Simulation summary

According to r²SCAN, Rb2Cd2Si2O7 in P-31m has a conventional cell volume (Z = 1) of 175.5 Å³.
According to PET-OMAD-S (machine-learned potential), Zr3Nb3C4 in P3m1 has a conventional cell volume of 143.0 Å³, a number of atoms in the cell of 10 and a volume per atom of 14.30 Å³.
At the PET-OMAD-S (machine-learned potential) level, rhombohedral Zn<sub>4</sub>AgAs<sub>3</sub> in R-3m, rhombohedral shows a conventional cell volume (hexagonal axes) of 445.4 Å³ and a number of formula units Z of 3.
At the SevenNet-0 (machine-learned potential) level, tetragonal Ir<sub>2</sub>SrGe<sub>2</sub> in I4/mmm, tetragonal shows a conventional cell volume (10 atoms) of 195.5 Å³ and a volume per atom of 19.55 Å³.